First-principles data

Compound & Symmetry & Case & Method & Phonon frequency below which 50% of the heat is carried [cm⁻¹] & Phonon frequency below which 90% of the heat is carried [cm⁻¹] \\
\hline
AgCr(PO$_4$)$_2$ & P$\bar{1}$ & 600 K & r2SCAN+U & 72 & 290 \\
LaEuI$_4$ & C2/c & 600 K & r2SCAN+rVV10 & 26 & 80 \\
orthorhombic Ru$_2$Ge$_3$ & - & 300 K & r²SCAN & 48 & 173 \\
Co$_2$TeO$_3$ & C2/c & 600 K & r2SCAN+U & 43 & 142 \\
ordered Sn$_2$Se$_{0.5}$S$_{2.5}$ & C2/m & 300 K & r2SCAN+rVV10 & 38 & 109 \\
Fe$_3$Al$_2$Si$_4$ & Cmcm & 600 K & r²SCAN & 106 & 290 \\
Li$_2$HgGeSe$_4$ & I$\bar{4}$2m & 300 K & r2SCAN+rVV10 & 30 & 99 \\
Li$_2$MgGeO$_4$ & Pmn2$_1$ & 600 K & r²SCAN & 95 & 278 \\
MgV$_2$O$_6$ & C2/c & 600 K & r²SCAN & 115 & 776 \\
AuGeAs & C2 & at 300 K & r²SCAN & 41 & 81 \\
Nb$_3$Si & I$\bar{4}$ & 300 K & r²SCAN & 58 & 132 \\
Zn$_2$MnTeO$_6$ & C2/c & 600 K & r2SCAN+U & 51 & 119 \\
Ta6S & P-1 & at 300 K & r²SCAN & 51 & 131 \\
CuCoAlO4 & P4122 & at 600 K & r2SCAN+U & 83 & 146 \\
Ca$_2$GeB$_2$O$_7$ & P$\bar{4}$2$_1$m & 600 K & r²SCAN & 87 & 216 \\
PtAlO$_4$ & I4$_1$md & 300 K & r²SCAN & 85 & 187 \\
BiGa$_2$Se$_4$ & P4/nnc & 600 K & r2SCAN+rVV10 & 27 & 114 \\
MgAl$_2$TeSe$_3$ & P1 & 300 K & r2SCAN+rVV10 & 40 & 96 \\
Y3VO6 & R-3 & at 600 K & r2SCAN+U & 71 & 201 \\
CaFeO2Cl & C2/m & at 300 K & r2SCAN+U & 69 & 233 \\
ordered Mg$_{0.5}$Cd$_{0.5}$GeP$_2$ & I$\bar{4}$ & 300 K & r²SCAN & 41 & 116 \\
lead-tin yellow type I (Pb$_2$SnO$_4$) & P4$_2$/mbc & 600 K & r²SCAN & 28 & 260 \\
Zn2PN3 & Cmc21 & at 600 K & r²SCAN & 72 & 132 \\
Na$_4$Ga$_3$Si$_3$O$_{12}$Cl sodalite & - & 300 K & r²SCAN & 39 & 74 \\
BaSiS3 & C2/c & at 600 K & r2SCAN+rVV10 & 26 & 53 \\
SnSe2 & I-42d & at 600 K & r2SCAN+rVV10 & 29 & 88 \\
TiSnS$_3$ & Pnma & 300 K & r2SCAN+rVV10 & 39 & 153 \\
Hf$_2$N$_2$S & Immm & 300 K & r²SCAN & 61 & 267 \\
ordered Mg$_{0.2}$Hg$_{0.4}$Cd$_{0.4}$Te & I$\bar{4}$m2 & 300 K & r2SCAN+rVV10 & 33 & 76 \\
PdGeS & Pca2$_1$ & 300 K & r²SCAN & 63 & 113 \\
CsV$_3$O$_6$(SeO$_3$)$_2$ & P6$_3$ & 300 K & r²SCAN & 44 & 199 \\
Y$_2$ScAlO$_6$ & P2$_1$/c & 600 K & r²SCAN & 73 & 296 \\